Computed values

C24H30N2O6 (space group P1)
functional: HSE06
calculated band gap Eg: 4.05 eV

green phase BaTm₂CuO₅
functional: LDA
remark: 4f levels left out
calculated band gap Eg: 0.58 eV

Lu₂Sn (space group P6₃/mmc)
functional: HSE06
calculated band gap Eg: 0.00 eV

NiS₆Br₂ (space group P1̄)
functional: HSE06
calculated band gap Eg: 2.22 eV

NpBr3 (space group P63/m)
functional: HSE06+SOC
calculated band gap Eg: 2.79 eV

Ce2NI3 (space group C2/m)
functional: HSE06
calculated band gap Eg: 1.57 eV

C₁₈H₁₃ClN₂O (space group P1̄)
functional: r2SCAN+rVV10
calculated band gap Eg: 2.90 eV

MgTi₄ (space group Immm)
functional: r2SCAN
calculated band gap Eg: 0.00 eV

GeVO4 (space group I-4)
functional: HSE06
calculated band gap Eg: 2.80 eV

orthorhombic La₂TiO₅
functional: DD-RSH-CAM with spin-orbit coupling
calculated band gap Eg: 6.76 eV

H₁₄SiC₄N₂F₆ (space group P1̄)
functional: HSE06
calculated band gap Eg: 9.23 eV

WMoRu5Ir (space group P1)
functional: PBEsol
calculated band gap Eg: 0.00 eV

Si2HCl5 (space group P21/c)
functional: HSEsol
calculated band gap Eg: 5.92 eV

Zr4PtGa (space group P4/mcc)
functional: OFR2
calculated band gap Eg: 0.00 eV

CaCdI₄ (space group C2/m)
functional: HSE06
calculated band gap Eg: 3.32 eV

SrBiS₂Cl (space group C2/m)
functional: HSE06
calculated band gap Eg: 2.62 eV